DFT results

## LaPd5 (P6/mmm)
r²SCAN results
median phonon energy weighted by contribution to the resistivity at 77 K: 6.7 meV

## MoSiGe (P3212), at 9 GPa
LDA results
calculated band gap: 0.0 eV

## C10H4F2 (P21/c)
r2SCAN+rVV10 results
elastic constant C46: 1.6 GPa

## Ru2VGa (Fm-3m)
r²SCAN results
intensity reflection coefficient at 450 nm: 69 %
intensity reflection coefficient at 550 nm: 65 %
intensity reflection coefficient at 633 nm: 64 %
intensity reflection coefficient at 650 nm: 63 %

## Zn(BH4)2 (I4122)
r2SCAN shifted to the HSE06 gap results
E_onset (direct absorption, α = 1/μm): 6.67 eV
calculated blueshift of the absorption onset from the bandgap: 0.44 eV
E_onset (direct absorption, α = 10/μm): 7.06 eV
α at 589 nm (direct transitions only): 0.00 per μm
theoretical maximum power conversion efficiency of a 0.5 μm thick solar cell from direct absorption: 0.0 %

## C2H3KN10O3 (P21/c)
r2SCAN+rVV10 results
principal component of the electric field gradient at the potassium site: -1.95 ×10²¹ V/m²
asymmetry parameter of the electric field gradient at K: 0.89
magnitude of C_Q(K): 2.85 MHz
highest-frequency K NQR line: 1.60 MHz

## Co2MnGa2O8 (C2/m)
r2SCAN+U results
theoretical density: 5.51 g/cc
signed distance to the hull of all other phases (positive above): 37 meV/atom

## CsCoAsCl6 (C2)
r2SCAN+U+rVV10 results
effective density of states for holes at T = 300 K: 2.4e+20 per cm³
separation of the two highest valence bands in the VBM spin channel: 0.56 eV
energy separation between the spin-up and spin-down valence-band maxima: 0.16 eV

## In2Ga5Sb7 (I-4m2)
PET-OMAD-S (machine-learned potential) results
cell volume per atom: 30 Å^3/atom

## crystalline Al3Re on amorphous HfO2 with 2 O/nm² between them
r2SCAN with HSE06 band edges results
remark: a learned potential made the glass; doubtful
p-SBH: 4.257 eV

## Y2Ag2Cd3 (C2/m)
r²SCAN results
average first-shell bond length around the Cd site: 2.912 angstrom

## Mg3Nb2O8 (Cmce), magnesium-site cobalt (Co_Mg), at (0.25, 0.13, 0.25) on a 8e lattice site
HSE results
(+2/+1) charge transition level above the VBM: 0.18 eV
(+2/+1) charge transition level below the CBM: 5.93 eV
(+1/0) charge transition level above the VBM: 1.55 eV
(+1/0) charge transition level below the CBM: 4.56 eV
(0/-1) charge transition level above the VBM: 5.33 eV
(0/-1) charge transition level below the CBM: 0.78 eV

## CrIr3 (Pm-3m), chromium-site niobium (Nb_Cr), sublattice concentration 1/8
r2SCAN+rVV10 results
remark: doubtful
total magnetization of the cell: 9.87 μB

## monoclinic nickel(II) tungstate
r2SCAN+D3 results
remark: in its own antiferromagnetic order
total magnetic moment per atom: 0.0 Bohr magnetons per atom

## α-Al2O3 (R-3c), La on Al's site next to Mg on Al's site
PBE0 results
(0/-1) charge transition level above the VBM: 1.87 eV

## YAlSn (I41md)
r²SCAN results
formation energy from the elements: -0.5 eV per atom

## CeCo4B4-type YRh4B4(001), top layer Y, then Rh2B2
r²SCAN results
E_vac − E_F: 2.5 eV

## Hf2Rh (Fd-3m)
r²SCAN results
Hf 5d contribution to N(E_F) in states per eV per Hf atom: 0.79
Rh 4d contribution to N(E_F) in states per eV per Rh atom: 0.33

## IrRhZnSi(110) (F-43m), 4.2 Å thick
BEEF-vdW results
remark: doubtful
density of states N(E) averaged over approximately E_F ± 0.2 eV: 0.569 states/eV per atom

## Ba3Al2Se6 (C2/c)
r2SCAN+rVV10 results
average QTAIM charge of Ba: 1.49 e
average QTAIM charge of Al: 2.23 e
average QTAIM charge of Se: -1.49 e

## BaPtSi2P (I4mm)
GGA-PBEsol results
total magnetic moment per atom: 0.0 Bohr magnetons per atom

## Cd4Te3S (P3m1)
r2SCAN+rVV10 results
cell volume per atom: 32 Å^3/atom

## Fe2CoAl(011) (Immm), top layer Fe, then Co and, on the other side, top layer Al, then Fe
r²SCAN results
avg. surface energy γ_s: 2.49 J/m2
average isotropic surface stress (positive = tensile): 2.1 N/m

## WFeNi6 (P4/mmm), at 10 GPa
LDA results
density of states N(E) averaged over approximately E_F ± 0.2 eV: 1.219 states/eV per atom
spin polarisation near the Fermi level: -46.22 %
maximum local spin moment: 2.748 μB

## BiP5 (P21/m)
r²SCAN results
Im ε_inter at ħω = 0.5 eV: 4.0
Im ε_inter at ħω = 0.75 eV: 4.9
Im ε_inter at ħω = 1 eV: 6.6
Im ε_inter at ħω = 1.25 eV: 9.3
Im ε_inter at ħω = 1.5 eV: 11
Im ε_inter at ħω = 2 eV: 21

## Ta7Si (P4/mbm)
r²SCAN results
total magnetic moment per atom: 0.0 Bohr magnetons per atom

## Y3BiO6 (Cmc21)
r²SCAN results
electron effective mass for density of states calculations: 1.2 m_e
conduction band effective density of states N_c at 300 K: 3.3e+19 per cm³
energy distance from the lowest conduction band to the next: 0.59 eV
hole effective mass m_h*: 1.8 m_e
effective hole mass for density of states calculations: 1.8 m_e
effective density of states for holes at T = 300 K: 6e+19 per cm³

## La2Co3RuGe4 (P-4m2)
GGA-PBEsol results
elastic constant C13: 90.08 GPa
elastic constant C33: 168.7 GPa
elastic constant C44: 74.71 GPa
maximum local spin moment: 0.528 μB
Voigt-Reuss-Hill Poisson ratio ν_VRH: 0.276
polycrystalline longitudinal sound velocity: 5.037 km/s

## NaLi3Te2 (P-4m2)
GGA-PBEsol results
elastic constant C13: 16.03 GPa
elastic constant C33: 43.45 GPa
elastic constant C44: 12.89 GPa
Voigt-Reuss-Hill Poisson ratio ν_VRH: 0.268
polycrystalline longitudinal sound velocity: 3.611 km/s
isotropic aggregate V_S: 2.032 km/s

## Sn–In–Ga–O glass (14.1 at.% Sn, 13.4 at.% In, 9.7 at.% Ga and 62.8 at.% O)
r2SCAN+rVV10 results
remark: a learned potential made the glass; this method failed its lab check; its conductivities tend to be low
Allen–Feldman (AF) thermal conductivity at T = 300 K: 0.790 W/mK
D_th at 300 K: 0.317 mm²/s

## Ti5Sn3 (P63/mcm)
r²SCAN results
charge-current spin polarization P_j (majority spin positive): 0.00 %
minimum plasma frequency over all directions: 1.77 eV
largest principal plasma frequency: 2.58 eV
resistivity × mean free path (ρλ): 26.8 10⁻¹⁶ Ω m²
ρ_0λ along the optimal transport axis: 19.0 10⁻¹⁶ Ω m²
ρλ along the worst axis: 33.9 10⁻¹⁶ Ω m²

## La2Sc3Ga4 (P21/c)
r2SCAN+rVV10 results
K_0: 69 GPa